DFT results

[a learned potential, harmonic, at constant volume, on a structure that the potential relaxed and DFT didn't] potassium indium aluminum fluoride KIn2AlF6 in R-3, #148: lattice specific heat C_v at 298 K (harmonic phonons, ML potential) = 216 J/(mol K)
[a learned potential, harmonic, at constant volume, on a structure that the potential relaxed and DFT didn't] AgCa3SbO6 in R-3c, #167, element: Sb: lattice specific heat C_v at 298 K (harmonic phonons, ML potential) = 222 J/(mol K)
[a learned potential, harmonic, at constant volume, on a structure that the potential relaxed and DFT didn't] lithium potassium tungstate (KLiWO4) in Cc, #9, element: O: lattice specific heat C_v at 298 K (harmonic phonons, ML potential) = 132.3 J/(mol K)
[a learned potential, harmonic, at constant volume, on a structure that the potential relaxed and DFT didn't] lithium cadmium chloride Li2CdCl4 in Pc, #7: lattice specific heat C_v at 298 K (harmonic phonons, ML potential) = 161.0 J/(mol K)
[a learned potential, harmonic, at constant volume, on a structure that the potential relaxed and DFT didn't] yttrium aluminum boride Y22Al23B18 in P-3m1, #164: lattice specific heat C_v at 298 K (harmonic phonons, ML potential) = 1304 J/(mol K)
[a learned potential, harmonic, at constant volume, on a structure that the potential relaxed and DFT didn't] LaZnSn in P63/mmc: lattice specific heat C_v at 298 K (harmonic phonons, ML potential) = 72.6 J/(mol K)
[a learned potential, harmonic, at constant volume, on a structure that the potential relaxed and DFT didn't] ordered Hf0.8Zr0.2H in I-4m2, #119, element: H: lattice specific heat C_v at 298 K (harmonic phonons, ML potential) = 26.2 J/(mol K)
[a learned potential, harmonic, at constant volume, on a structure that the potential relaxed and DFT didn't] bismuth gallium oxide BiGaO3 in Pmc21, #26: lattice specific heat C_v at 298 K (harmonic phonons, ML potential) = 98.5 J/(mol K)
[a learned potential, harmonic, at constant volume, on a structure that the potential relaxed and DFT didn't] CaRe2O6 in Pmc21: lattice specific heat C_v at 298 K (harmonic phonons, ML potential) = 168.3 J/(mol K)
[a learned potential, harmonic, at constant volume, on a structure that the potential relaxed and DFT didn't] Rh2Sn in Pnma, element: Sn: lattice specific heat C_v at 298 K (harmonic phonons, ML potential) = 71.1 J/(mol K)
[a learned potential, harmonic, at constant volume, on a structure that the potential relaxed and DFT didn't] NaZnF3 in R3: lattice specific heat C_v at 298 K (harmonic phonons, ML potential) = 109.5 J/(mol K)
[PET-MAD, harmonic, at constant volume, on a structure that the potential relaxed and DFT didn't] Ti-Ta-Mo-Zn compound Ti3Ta2Mo2Zn in P4/mmm, #123: lattice specific heat C_v at 298 K (harmonic phonons, ML potential) = 188.0 J/(mol K)
[a learned potential, harmonic, at constant volume, on a structure that the potential relaxed and DFT didn't] cesium lanthanum copper selenide CsLa2CuSe4 in Cmcm, #63, element: Cu: lattice specific heat C_v at 298 K (harmonic phonons, ML potential) = 193.6 J/(mol K)
[a learned potential, harmonic, at constant volume, on a structure that the potential relaxed and DFT didn't] Ta2Co3NiH in Cm, element: H: lattice specific heat C_v at 298 K (harmonic phonons, ML potential) = 141.4 J/(mol K)
[a learned potential, harmonic, at constant volume, on a structure that the potential relaxed and DFT didn't] Zr-Pd-Zn compound ZrPd2Zn in P63/mmc, #194: lattice specific heat C_v at 298 K (harmonic phonons, ML potential) = 95.2 J/(mol K)
[a learned potential, harmonic, at constant volume, on a structure that the potential relaxed and DFT didn't] PtSeS in R3m, #160: lattice specific heat C_v at 298 K (harmonic phonons, ML potential) = 67.8 J/(mol K)
[a learned potential, harmonic, at constant volume, on a structure that the potential relaxed and DFT didn't] praseodymium scandium rhodium oxide Pr4Sc3Rh5O18 in P21/c, #14: lattice specific heat C_v at 298 K (harmonic phonons, ML potential) = 573 J/(mol K)
[a learned potential, harmonic, at constant volume, on a structure that the potential relaxed and DFT didn't] sodium yttrium platinum phosphide NaYPt2P2 in P63/mmc, #194: lattice specific heat C_v at 298 K (harmonic phonons, ML potential) = 139.2 J/(mol K)
[a learned potential, harmonic, at constant volume, on a structure that the potential relaxed and DFT didn't] tantalum ruthenium tin arsenide Ta3Ru4SnAs2 in P3m1, #156, element: Sn: lattice specific heat C_v at 298 K (harmonic phonons, ML potential) = 236 J/(mol K)
[a learned potential, harmonic, at constant volume, on a structure that the potential relaxed and DFT didn't] rubidium copper carbide Rb3CuC4 in R-3m, #166: lattice specific heat C_v at 298 K (harmonic phonons, ML potential) = 168.0 J/(mol K)
[PET-OMat, harmonic, at constant volume, on a structure that the potential relaxed and DFT didn't] Ba3Fe2TeO9 in P-3m1, #164, element: Fe: lattice specific heat C_v at 298 K (harmonic phonons, ML potential) = 314 J/(mol K)
[a learned potential, harmonic, at constant volume, on a structure that the potential relaxed and DFT didn't] sodium bismuth titanate (NaBiTi2O6) in P1, #1: lattice specific heat C_v at 298 K (harmonic phonons, ML potential) = 196 J/(mol K)
[a learned potential, harmonic, at constant volume, on a structure that the potential relaxed and DFT didn't] rhenium aluminum germanide ReAlGe in I4mm, #107, element: Ge: lattice specific heat C_v at 298 K (harmonic phonons, ML potential) = 67.2 J/(mol K)
[a learned potential, harmonic, at constant volume, on a structure that the potential relaxed and DFT didn't] calcium gold germanide CaAu2Ge2 in I4/mmm, #139, element: Ca: lattice specific heat C_v at 298 K (harmonic phonons, ML potential) = 120.5 J/(mol K)
[a learned potential, harmonic, at constant volume, on a structure that the potential relaxed and DFT didn't] thallium(I) borohydride (TlBH4) in P42/nmc, #137: lattice specific heat C_v at 298 K (harmonic phonons, ML potential) = 69.0 J/(mol K)
[a learned potential, harmonic, at constant volume, on a structure that the potential relaxed and DFT didn't] potassium rhodium telluride KRhTe2 in P-3m1, #164, element: Te: lattice specific heat C_v at 298 K (harmonic phonons, ML potential) = 96.0 J/(mol K)
[a learned potential, harmonic, at constant volume, on a structure that the potential relaxed and DFT didn't] SrPtSb-type BaPtAs: lattice specific heat C_v at 298 K (harmonic phonons, ML potential) = 72.9 J/(mol K)
[a learned potential, harmonic, at constant volume, on a structure that the potential relaxed and DFT didn't] copper scandium selenide Cu3ScSe3 in R-3, #148: lattice specific heat C_v at 298 K (harmonic phonons, ML potential) = 166.6 J/(mol K)
[a learned potential, harmonic, at constant volume, on a structure that the potential relaxed and DFT didn't] tantalum tungsten hydride TaWH3 in P4/nmm, #129, element: H: lattice specific heat C_v at 298 K (harmonic phonons, ML potential) = 54.0 J/(mol K)
[a learned potential, harmonic, at constant volume, on a structure that the potential relaxed and DFT didn't] CsCuCd2Se3 in Ama2, element: Cs: lattice specific heat C_v at 298 K (harmonic phonons, ML potential) = 169.4 J/(mol K)
[a learned potential, harmonic, at constant volume, on a structure that the potential relaxed and DFT didn't] lithium palladium hydride LiPdH in P4/mmm, #123, element: Pd: lattice specific heat C_v at 298 K (harmonic phonons, ML potential) = 50.4 J/(mol K)
[PET-OMat, harmonic, at constant volume, on a structure that the potential relaxed and DFT didn't] lithium cobalt oxide Li4Co5O10 in C2/m, #12: lattice specific heat C_v at 298 K (harmonic phonons, ML potential) = 346 J/(mol K)